Simulation summary

- PdCr2O6 in Pnnm: r2SCAN+U largest site-resolved magnetic moment 1.75 μB, saturation magnetization 0.00 T, energy of the lowest non-ferromagnetic order relative to the ferromagnetic state -3 meV per magnetic atom
- NiPd3 in I4/mmm: r2SCAN ρλ figure of merit along the worst transport axis 9.55 ×10⁻¹⁶ Ω m², spin polarization of the current -6 %